First-principles data

When Mo2RuIr5Al4 (I4/mmm) (+1.6% uniaxial strain along [100], other dimensions held) is calculated with r2SCAN, the lowest optical phonon at the zone centre (negative if imaginary) is 96.33 cm⁻¹.